Computed values

KSmS2 (R-3m) by PBEsol, with the gap widened to HSE06's (remark: 4f levels left out) → high-frequency dielectric constant with the band gap corrected to the HSE06 value 4.5, ε_static (Eg widened to the HSE06 value) 14.7
cubic RuAl(110)/orthorhombic Rb2Se3(110) interface by r²SCAN+rVV10 → minimum distance across the interface d_min 2.39 Å, dipole-induced potential shift at the interface 1.04 eV
Sr2IrGe (R3m), Ni_Ir, doped with 25% nickel by GGA-PBEsol → density of electronic states g(E) within roughly 0.4 eV on either side of the Fermi level 0.830 states/eV per atom
Sr2NiIn2 (C2/m) by r2SCAN meta-GGA → bare intraband plasma frequency ħω_p 3.19 eV, smallest principal Drude plasma energy ħω_p 1.77 eV, lowest plasmon excitation energy 10.54 eV, LSPR quality factor −ε′/ε″ (λ = 633 nm) 0.49, solar absorptivity of the opaque material 40 %, daylight transmission at 10 nm thickness 37 %
Ra10(PO4)6S (P-3) by TASK → calculated difference between the minimum direct gap and the fundamental gap with the TASK functional 0.00 eV
YTaCo4B4 (P4/mmm) by r2SCAN meta-GGA → R(450 nm) 48 %, R(550 nm) 51 %, R(633 nm) 55 %, R(650 nm) 55 %
CaPt2GaSi (P4/nmm) by WC → volume 18 Å^3/atom
VO(SO4)·6H2O (P-1) by r²SCAN+U+rVV10 → bulk modulus B 29 GPa
Mg4Pt5Al (P4/mmm), (110) surface, 8.3 Å film by GGA-PBEsol → E_vac − EF 4.3 eV
Co2NiRh5 (I4/mmm) by r2SCAN meta-GGA → density of states at the Fermi level 0.86 per eV per atom
La4Fe3C5 (C2/m) by r2SCAN meta-GGA → calculated density 6.18 g cm⁻³
Li4GeIrO6 (C2) by r2SCAN meta-GGA → electron m* (∥ b) 7.4 m_e, electron effective mass along a 18 m_e
(2,2'-bipyridine)tetrachloroplatinum(IV) (P-1) by r²SCAN+rVV10 shifted to the HSE06 gap → threshold energy for direct absorption of 1 per micrometer 3.75 eV, calculated absorption onset energy minus bandgap 0.25 eV, threshold energy for direct absorption of 10 per micrometer 4.04 eV, direct-transition absorption coefficient α(589 nm) 0.00 per μm, photovoltaic efficiency limit of a 0.5 μm film from direct optical transitions 0.5 %
CsHgPuSe3 (Cmcm) by r²SCAN+rVV10 → conduction-band effective mass 4.90 m_e
NbRhIn (P63/mmc) by r2SCAN meta-GGA → formation energy per atom -0.4 eV/atom
glassy B0.52Si0.22Al0.16Zn0.1O1.56 by r²SCAN+rVV10 (remark: a learned potential made the glass) → harmonic specific heat at 500 K 1.01 J/g·K, harmonic specific heat at 600 K 1.09 J/g·K